{"formula": "cordierite (Mg2Al4Si5O18)", "case": "missing Mg atom", "xc": "hybrid DFT (HSE06)", "remark": "further charges may be stable", "transition level above valence band (-1/-2) [eV]": 1.89, "transition level below conduction band (-1/-2) [eV]": 4.84}
{"formula": "alpha-quartz silica", "case": "complex formed by C at the O position and Na at an interstitial site", "xc": "hybrid DFT (HSE06)", "remark": "C_O–Na_i(+3) may not be converged; C_O–Na_i(+2) may not be converged; the host may rearrange around C_O–Na_i(+3)", "transition level above valence band (+3/+2) [eV]": 0.90, "transition level below conduction band (+3/+2) [eV]": 6.89}
{"formula": "MgZnTeSe", "sg": "R3m", "case": "Se vacancy", "xc": "DD-RSH-CAM", "transition level above valence band (+2/0) [eV]": 1.17, "transition level below conduction band (+2/0) [eV]": 1.95, "transition level above valence band (0/-1) [eV]": 2.62, "transition level below conduction band (0/-1) [eV]": 0.49, "transition level above valence band (-1/-2) [eV]": 2.97, "transition level below conduction band (-1/-2) [eV]": 0.15}
{"formula": "ScPSe3S", "sg": "P-1", "case": "H at an interstitial site", "xc": "r2SCAN+rVV10 with HSE06 band edges", "transition level above valence band (+1/-1) [eV]": 1.30, "transition level below conduction band (+1/-1) [eV]": 0.70}
{"formula": "RbNa2BO3", "sg": "Pmmn", "case": "O self-interstitial", "xc": "hybrid DFT (HSE06)", "remark": "further charges may be stable", "transition level above valence band (0/-1) [eV]": 2.48, "transition level below conduction band (0/-1) [eV]": 2.37, "transition level above valence band (-1/-2) [eV]": 3.31, "transition level below conduction band (-1/-2) [eV]": 1.54}
{"formula": "AgCuCdSnSe4", "sg": "I-4", "case": "missing Ag atom", "xc": "r2SCAN+rVV10 with HSE06 band edges", "transition level above valence band (0/-1) [eV]": 0.03, "transition level below conduction band (0/-1) [eV]": 0.58}
{"formula": "polar orthorhombic hafnium oxide", "sg": "Pca21", "case": "Zr at the Hf position", "xc": "r2SCAN with HSE06 band edges", "remark": "further charges may be stable", "transition level above valence band (0/-4) [eV]": 5.47, "transition level below conduction band (0/-4) [eV]": 0.62}
{"formula": "K2(OH)Br", "sg": "P21/m", "case": "interstitial K", "xc": "hybrid DFT (HSE06)", "transition level above valence band (+1/0) [eV]": 4.99, "transition level below conduction band (+1/0) [eV]": 0.18}
{"formula": "silicon oxide phosphate (Si5O(PO4)6)", "sg": "R-3", "case": "Cl at the O position, Wyckoff position 18f (0.06, 0.21, 0.96)", "xc": "r2SCAN with HSE06 band edges", "remark": "further charges may be stable", "transition level above valence band (+1/-1) [eV]": 4.36, "transition level below conduction band (+1/-1) [eV]": 3.49}
{"formula": "aluminum fluoride (AlF3)", "sg": "Cmcm", "case": "Si at the Al position, crystallographic site 8d, x/a = 0.25, y/b = 0.25, z/c = 0", "xc": "hybrid DFT (HSE06)", "transition level above valence band (+1/-1) [eV]": 8.53, "transition level below conduction band (+1/-1) [eV]": 1.72}
{"formula": "Sr2NbN3", "sg": "C2/c", "case": "N vacancy, site 8f at 0.17 0.34 0.37", "xc": "r2SCAN with HSE06 band edges", "remark": "further charges may be stable", "transition level above valence band (+3/+2) [eV]": 0.09, "transition level below conduction band (+3/+2) [eV]": 3.27, "transition level above valence band (+2/+1) [eV]": 1.18, "transition level below conduction band (+2/+1) [eV]": 2.18, "transition level above valence band (+1/0) [eV]": 2.48, "transition level below conduction band (+1/0) [eV]": 0.88}
{"formula": "α-CaAlF5", "sg": "C2/c", "case": "Ti on Al's site", "xc": "hybrid DFT (HSE06)", "transition level above valence band (+1/0) [eV]": 4.46, "transition level below conduction band (+1/0) [eV]": 5.17, "transition level above valence band (0/-1) [eV]": 8.23, "transition level below conduction band (0/-1) [eV]": 1.40}
{"formula": "BaIn2O4 (barium indium oxide)", "sg": "P21/m", "case": "K at the Ba position", "xc": "r2SCAN with HSE06 band edges", "remark": "further charges may be stable", "transition level above valence band (0/-1) [eV]": 0.78, "transition level below conduction band (0/-1) [eV]": 2.92}
{"formula": "ordered Hf0.5Zr0.5O2", "sg": "Pc", "case": "complex formed by Al at the Zr position and Ti at the Hf position, ordered alloy", "xc": "hybrid DFT (HSE06)", "remark": "the host may rearrange around Al_Zr–Ti_Hf(+1)", "transition level above valence band (+1/0) [eV]": 0.58, "transition level below conduction band (+1/0) [eV]": 5.01}
{"formula": "germanium disulfide (GeS2)", "sg": "P42/nmc", "case": "Ni at the Ge position", "xc": "r2SCAN+rVV10 with HSE06 band edges", "remark": "further charges may be stable", "transition level above valence band (0/-1) [eV]": 1.04, "transition level below conduction band (0/-1) [eV]": 1.22, "transition level above valence band (-1/-2) [eV]": 1.78, "transition level below conduction band (-1/-2) [eV]": 0.48}
{"formula": "wurtzite-stannite copper zinc silicon sulfide", "case": "Li at the Zn position", "xc": "hybrid DFT (HSE06)", "transition level above valence band (0/-1) [eV]": 0.16, "transition level below conduction band (0/-1) [eV]": 2.51}
{"formula": "beta-silicon nitride", "sg": "P63/m", "case": "complex formed by O at the N position and O at an interstitial site", "xc": "hybrid DFT (HSE06)", "transition level above valence band (0/-1) [eV]": 1.29, "transition level below conduction band (0/-1) [eV]": 4.48, "transition level above valence band (-1/-3) [eV]": 5.55, "transition level below conduction band (-1/-3) [eV]": 0.23}
{"formula": "α-lithium oxide", "case": "O self-interstitial", "xc": "hybrid DFT (HSE06)", "remark": "further charges may be stable", "transition level above valence band (+1/0) [eV]": 0.69, "transition level below conduction band (+1/0) [eV]": 5.97, "transition level above valence band (0/-2) [eV]": 3.64, "transition level below conduction band (0/-2) [eV]": 3.02}
{"formula": "ordered Ba1.5Ca0.5Si", "sg": "Ibam", "case": "Si self-interstitial", "xc": "r2SCAN with HSE06 band edges", "remark": "further charges may be stable", "transition level above valence band (+1/-1) [eV]": 0.24, "transition level below conduction band (+1/-1) [eV]": 0.10}
{"formula": "strontium gallate (SrGa2O4)", "sg": "P21", "case": "Cl at the O position, 2a site at (0.34, 0.49, 0.35)", "xc": "hybrid DFT (HSE06)", "transition level above valence band (+1/-1) [eV]": 4.16, "transition level below conduction band (+1/-1) [eV]": 0.65}
{"formula": "cadmium telluride (CdTe)", "case": "Te-on-Cd antisite defect", "xc": "hybrid DFT (HSE06)", "remark": "further charges may be stable", "transition level above valence band (+2/+1) [eV]": 0.27, "transition level below conduction band (+2/+1) [eV]": 1.31, "transition level above valence band (+1/0) [eV]": 0.49, "transition level below conduction band (+1/0) [eV]": 1.08, "transition level above valence band (0/-2) [eV]": 1.45, "transition level below conduction band (0/-2) [eV]": 0.12}
{"formula": "amorphous AlN", "case": "C on N's site, mean over sites", "xc": "DFT (r2SCAN)", "remark": "the same calculation in HSE06 failed its lab check in oxides; a learned potential made the glass", "transition level above valence band (+2/+1) [eV]": 0.14, "transition level above valence band (+1/0) [eV]": 0.65, "transition level above valence band (0/-1) [eV]": 0.93, "transition level above valence band (+2/0) [eV]": 0.40, "transition level above valence band (+1/-1) [eV]": 0.79}
{"formula": "molybdenum trioxide (MoO3)", "sg": "Pna21", "case": "missing O atom, 4a site at (0.2, 0.29, 0.46)", "xc": "DD-RSH-CAM", "remark": "further charges may be stable", "transition level above valence band (+2/+1) [eV]": 3.13, "transition level below conduction band (+2/+1) [eV]": 0.77}
{"formula": "In3(PO4)2", "sg": "I-43d", "case": "H at an interstitial site", "xc": "r2SCAN with HSE06 band edges", "transition level above valence band (+1/-1) [eV]": 3.38, "transition level below conduction band (+1/-1) [eV]": 1.10}